First-principles data

We ran PBEsol+DMFT on Zr2CoNiSb2 [P-4m2] and found that its largest lasting moment of a d shell in the paramagnet is 0.070 μB, its largest instantaneous moment of a d shell is 1.360 μB and its mass enhancement of the quasiparticles is 1.077.
When LaIr2SiAs [I4mm] is calculated with PBEsol, the elastic constant C33 is 231.1 GPa, the elastic constant C44 is 91.11 GPa, the Drude plasma energy (mean over directions) is 3.794 eV, the Drude plasma energy (in the basal plane) is 3.246 eV, the Drude plasma energy (along c) is 4.702 eV and the resistivity times mean free path, ρλ (mean over directions) is 18.25 10⁻¹⁶ Ω m².
We ran r2SCAN on orthorhombic MnCoAl (010) [Cmcm] and found that its surface energy is 1.99 J/m².
When triclinic TaS₂I₂ [P1̄] is calculated with r2SCAN+rVV10, the field gradient Vzz (Ta) is 18.7 ×10²¹ V/m², the field gradient's asymmetry (Ta) is 0.21, the quadrupole coupling size (Ta) is 1433 MHz and the highest NQR line (Ta) is 306 MHz.
When cubic V₆GaFe [Pm3̄] is calculated with MACE-MPA-0 (machine-learned potential), the shear modulus (Hill average) is 65.98 GPa, the Young's modulus (Hill average) is 169.4 GPa, the elastic constant C11 is 240.4 GPa, the elastic constant C12 is 75.33 GPa, the elastic constant C44 is 56.77 GPa and the Poisson's ratio (Hill average) is 0.283.
When orthorhombic Ca₂MgAg [Cmmm] is calculated with LDA, the volume is 25.4 Å³ per atom.
We ran r2SCAN+rVV10 on hexagonal Cs₃Nb₂Br₉ [P6₃/mmc] (at 300 K) and found that its lattice thermal conductivity within one 100 nm grain (a) is 0.36 W/(m K), its lattice thermal conductivity within one 100 nm grain (b) is 0.36 W/(m K) and its lattice thermal conductivity within one 100 nm grain (c) is 0.38 W/(m K).
We ran r2SCAN+U on orthorhombic CaTi₂O₄ [Cmcm] and found that its shear modulus is 98 GPa and its Young's modulus is 247 GPa.